First-principles data

## TaNbRu (space group I4mm)
PET-MAD-S 1.6 (machine-learned potential) results
Voigt–Reuss–Hill shear modulus: 89.42 GPa
Young's modulus (Voigt–Reuss–Hill average): 231.7 GPa
second-order elastic constant C11: 304.0 GPa
second-order elastic constant C12: 159.8 GPa
second-order elastic constant C13: 125.8 GPa
second-order elastic constant C33: 276.9 GPa